First-principles data

Q: What does r²SCAN+rVV10 shifted to the HSE06 gap give for Re2Cs3OCl10 (I4/mmm)?
A: The calculated onset above band gap is 0.43 eV, the onset of direct absorption at 10 per μm is 1.78 eV, the direct absorption at 589 nm is 0.13 per μm and the efficiency of an ideal solar cell 0.5 μm thick by direct absorption is 8.8 %.

Q: What does r²SCAN with spin–orbit coupling give for hole transport in V3CsO8 (P2_1/m) (remark: The holes are so heavy that they may hop rather than move in bands, which the calculation assumes)?
A: The Seebeck coefficient at 600 K (doping 1e+18 per cm³) is 807 μV/K, the Seebeck coefficient at 600 K (doping 1e+19 per cm³) is 609 μV/K, the Seebeck coefficient at 600 K (doping 1e+20 per cm³) is 410 μV/K and the Seebeck coefficient at 600 K (doping 1e+21 per cm³) is 209 μV/K.

Task: estimate the r2SCAN result for AuNa5As2 (R-3m).
Answer: nearest neighbours (Au–As) 2.48 Å, nearest neighbours (Na–As) 2.93 Å, nearest neighbours (Na–Au) 3.10 Å and nearest neighbours (Na–Na) 3.15 Å

Q: What does HSE06 give for Al2LaBaGe2(11-20) surface (P-3m1) (6.4 Å thick film)?
A: The density of states within about 0.2 eV of the Fermi level is 0.422 states/eV per atom.

Task: estimate the HSE06 result for GaAg2TlSe4 (I-4).
Answer: calculated least direct gap 0.65 eV, calculated band gap with spin-orbit coupling 0.58 eV and calculated least direct gap with spin-orbit coupling 0.58 eV

Task: estimate the r²SCAN+rVV10 result for AgVP2Se6 (P1).
Answer: exfoliation energy 16.7 meV/Å²

Task: estimate the r²SCAN+DMFT at 600 K with J = 1.25 eV and a fixed double counting result for L12 PtCo3 (j: 1.25, double counting: fixed, bands: r2scan, kelvin: 600).
Answer: magnetic ions' share of the states at the poorer edge of the gap by DMFT, taken as 0 if there is no gap or a wide band sets it 0.00 %

Task: estimate the r2SCAN result for UIrGa5 (P4/mmm).
Answer: states at Fermi level with spin-orbit coupling 0.15 per eV per atom

Task: estimate the r²SCAN+U+rVV10 result for NiSO4 (P2_1/m).
Answer: isochoric specific heat at 298 K 0.625 J/(g K)

Task: estimate the r²SCAN+U result for AgMnPO4 (P-1).
Answer: net magnetic moment 0.00 μB/atom

Task: estimate the r2SCAN result for ZnLuRbO3 (Cmcm).
Answer: formation energy -2.45 eV/atom

Q: What does r2SCAN give for In4AuPd (P4/mmm)?
A: The unscreened plasma energy of free electrons is 7.57 eV, the least unscreened plasma energy over polarisations is 7.41 eV, the lowest plasmon is 11.13 eV, the plasmonic quality −ε1/ε2 at 633 nm is 0.39, the sunlight absorbed by an opaque piece is 24 % and the daylight through a 10 nm film is 20 %.

Task: estimate the r2SCAN result for Pt4Ru5 (I4/mmm).
Answer: calculated band gap 0.00 eV

Q: What does HSE06 give for Al3GaAsPSb2 (Cm)?
A: The mean electron effective mass is 0.16 m_e.

Task: estimate the r2SCAN result for NbMoCo6 (P-6m2).
Answer: absorption of a small sphere in water (400 to 700 nm) 6.2 μm²/μm³ and absorption of a small sphere in water (700 to 1350 nm) 2.0 μm²/μm³

Task: estimate the r2SCAN result for a dilute Al dopant in Fe2Zr4N (Fd-3m) (remark: it replaces Fe).
Answer: heat of solution at saturation 0.22 eV and change of volume 5.1 Å³ per solute atom